First-principles data

[DFT-r2SCAN] Ca1 S4 Tm2 (Pnma, No. 62): mean onsite force constant of the calcium atoms = 72 N/m, mean onsite force constant of the thulium atoms = 143 N/m, mean onsite force constant of the sulfur atoms = 111 N/m
[DFT-r2SCAN] Ba3 Ga2 Si1 Sn1 (Imm2, No. 44): ħω_p (intraband, unscreened) = 2.10 eV, lowest of the three principal unscreened plasma energies = 0.72 eV, lowest plasmon energy = 10.42 eV, interband absorption edge = 0.35 eV, solar absorptivity of the opaque material = 58 %, visible light transmittance of a 10 nm film = 29 %
[r2SCAN+rVV10] P63/mmc Zr2N2S(0001) on P4/nmm BaHCl(001): ideal work of separation (W_sep) = 0.41 J/m², d_min (film–substrate) = 2.78 Å, interfacial dipole shift = 0.34 eV
[r2SCAN with spin–orbit coupling] C4 Ca1 O12 Zn3 (R32, No. 155), conduction electrons: thermopower S with 1e+18 carriers/cm³ at 300 K = -560 μV K⁻¹, thermopower S with 1e+19 carriers/cm³ at 300 K = -363 μV K⁻¹, thermopower S with 1e+20 carriers/cm³ at 300 K = -178 μV K⁻¹, thermopower S with 1e+21 carriers/cm³ at 300 K = -53 μV K⁻¹
[r2SCAN+rVV10 with HSE06 band edges] orthorhombic Sr3P4(100) grown on tetragonal ThOTe(001): valence band discontinuity ΔEv (positive if higher in Sr3P4) = -0.29 eV, conduction band discontinuity ΔEc (positive if higher in Sr3P4) = 0.67 eV
[r2SCAN+rVV10] Immm V3B4(001) on Pmc21 AlGaN2(010) [wurtzite (10-10)]: d_min (film–substrate) = 1.99 Å, interfacial dipole shift = -0.64 eV
[r2SCAN+U] B6 Ba2 Co1 O12 (R-3, No. 148): elastic constant C11 = 182 GPa, elastic constant C12 = 48.9 GPa, elastic constant C13 = 36.6 GPa, elastic constant C33 = 78.6 GPa, elastic constant C44 = 15.2 GPa, elastic constant C14 = -8.4 GPa
[DFT-r2SCAN] Ga1 Ta1 V2 (P4/mmm, No. 123): ε1 at 633 nm = 12, ε2 at 633 nm = 27
[DFT-HSE06] Hg3 Ir2 Sc3 (P-62m, No. 189), at the lattice parameters of Sc3Ir2Ag3: bulk modulus B = 139 GPa
[DFT-r2SCAN] Pd on GaAs(110): interfacial energy = -1.61 J/m²
[DFT-r2SCAN] Ga1 Ge1 Pt4 Sc2 (Amm2, No. 38): modulus of rigidity (G) = 62.1 GPa, elastic modulus = 166 GPa, negative ratio of transverse to axial strain = 0.33, ρ = 12.7 g/cm^3, bulk modulus (K) = 164 GPa, AU = 1.1
[DFT-r2SCAN] Au2 Ge1 Mg4 (R-3m, No. 166): Fermi-level DOS including spin-orbit effects = 0.29 per eV per atom